Q: What does r2SCAN+rVV10 give for H4Mg3O9Si2 in #157?
A: The cell volume (18 atoms) is 175.7 Å³ and the volume per atom is 9.760 Å³.

Task: estimate the LDA result for IrRh in #59.
Answer: volume of the conventional unit cell 53.98 Å³ and number of formula units Z 2

Q: What does r²SCAN give for AlGaS3 in #9?
A: The unit cell volume is 438.0 Å³ and the number of atoms in the cell is 20.

Task: estimate the r²SCAN result for RbTl2Cr3Se6 in C2/m.
Answer: unit cell volume 575.5 Å³ and number of atoms in the cell 24

Q: What does PET-OMat-S (machine-learned potential) give for C2Ga2MnV3 in #187?
A: The unit-cell volume (Z = 2) is 188.6 Å³ and the volume per atom is 11.79 Å³.

Task: estimate the PET-OMat-S+D3(BJ) (machine-learned potential) result for As2CsNaPt in #63 (remark: doubtful: it relaxed to a cell whose proportions differ from the given one's by over 8%).
Answer: unit cell volume (Z = 4) 514.0 Å³

Task: estimate the r²SCAN result for Ge2LuMn2 in #139.
Answer: unit cell volume (Z = 2) 174.5 Å³

Q: What does PBEsol give for orthorhombic P2W?
A: The unit-cell volume (Z = 4) is 174.2 Å³ and the volume per atom is 14.52 Å³.

Q: What does PET-OMAD-S (machine-learned potential) give for LaAg2SnGe in I4mm?
A: The cell volume (Z = 2) is 220.2 Å³.

Task: estimate the r2SCANh result for YTiTaO6 in P-3.
Answer: volume of the unit cell (Z = 2) 222.5 Å³ and volume per atom 12.36 Å³

Task: estimate the r²SCAN result for Au2Ga2Hg in #194.
Answer: cell volume 204.9 Å³ and number of formula units Z 2

Task: estimate the rVV10 result for AlAsBiP in #9.
Answer: volume of the conventional unit cell (16 atoms) 421.7 Å³